Computed values

compound & space group & method & interband threshold energy E$_{ib}$ [eV] & percentage of solar radiation absorbed by an opaque slab [%] & fraction of daylight transmitted by a 10-nm-thick film [%] & spectral width of the indefinite-permittivity range [eV] & mean interband ε″ (800–2500 nm) \\
\hline
Sc-Mg-Bi compound Sc$_2$MgBi & P4/mmm & r²SCAN & 0.37 & 46 & 21 & 0.00 & 20 \\
MgIn$_4$GeSe$_8$ & R3m & r²SCAN+rVV10 & 1.33 & 71 & 55 & 0.00 & 0.49 \\